Calculations on C22H22Cl2S2 (P-1) with r²SCAN+rVV10 yield a heat of formation of -0.08 eV atom⁻¹.
With PET-MAD-S 1.6 (machine-learned potential), we obtain for a neutral S vacancy (4-fold site) in monoclinic Pb$_4$S$_3$Te (Cm, #8) (32-atom simulation cell, with respect to the elemental phases) (remark: doubtful: it includes the strain energy of another functional's geometry) an energy of formation of 2.57 eV.
Calculations on monoclinic HfVO$_4$F (C2/m, #12) with r²SCAN + spin-orbit coupling yield a hole-band spin splitting of 0.00 meV, a valence-band spin-splitting constant of 0.00 eV Å, an energy separation of the spin-split conduction bands of 0.00 meV and a linear spin-splitting coefficient of the conduction band of 0.00 eV Å.
Calculations on orthorhombic MnIrPtAu (Pmmm, #47) with r2SCAN meta-GGA (remark: not the ground state) yield a DOS near E$_F$ (about ±0.2 eV) of 0.863 states/eV per atom, an average Fermi velocity of 3.774 10⁵ m/s, a DOS spin polarization near E$_F$ of 23.00 % and a highest spin moment of any atom of 4.098 μ_B.
With r2SCAN meta-GGA, we obtain for the 193Ir Mössbauer parameters of trigonal LaYIr$_2$Ga$_2$ (P$\bar{3}$m1, #164) an iridium isomer shift referenced to metallic iridium of 1.18 mm/s.
Calculations on trigonal Ti$_2$Rh$_3$Zn (P$\bar{3}$m1, #164) with r2SCAN meta-GGA yield a L* of 75, a color coordinate a* of 0.00, a b* value of -3 and a C*$_{ab}$ of 3.
With HSE06 hybrid DFT, we obtain for a substitutional P impurity at the Ge site in tetragonal GeSi$_4$ (I4$_1$/a, #88) (substituted fraction x = 1/8) a calculated largest energy gap near the Fermi level of 1.082 eV and a calculated HOMO-LUMO energy gap ΔE$_{HL}$ of 0.000 eV. As measured, Si0.8Ge0.2 (alloy, amorphous) has an optical gap of 1.62 eV (film, hydrogenated (a-Si1-xGex:H), glow discharge).
With DFT (PBEsol), we obtain for cubic Mn$_4$GeS$_8$(001) (F$\bar{4}$3m, #216) (4.6 Å slab) a WF of 5.07 eV.
With DD-r²SCANH, we obtain for rhombohedral Ti$_3$Si$_4$C$_7$ (R3m, #160) (+2% equibiaxial strain in (10$\bar{1}$0)) a calculated minimum direct band gap of 1.869 eV.
With HSE06 hybrid DFT, we obtain for monoclinic Sn$_3$(P$_2$O$_7$)$_2$(11$\bar{1}$) (P2$_1$/c, #14) (top layer O, then SnO, P and SnO, from the bulk band edges) a CBM depth below vacuum of 2.81 eV.
Calculations on tetragonal LaZn$_3$Ga$_4$ (P4/mmm, #123) with r2SCAN meta-GGA yield a stiffness matrix element C$_{11}$ of 125 GPa, a stiffness matrix element C$_{12}$ of 46.1 GPa, a stiffness matrix element C$_{13}$ of 49.9 GPa, a stiffness matrix element C$_{33}$ of 152 GPa, a stiffness matrix element C$_{44}$ of 55.1 GPa and a stiffness matrix element C$_{66}$ of 37.4 GPa.
Calculations on cubic Zr$_2$MoCu (Fm$\bar{3}$m, #225) with r2SCAN meta-GGA yield a Re ε$_r$ at 633 nm wavelength of -10 and an absorptive part ε$_2$ of the complex permittivity for 633 nm light of 26.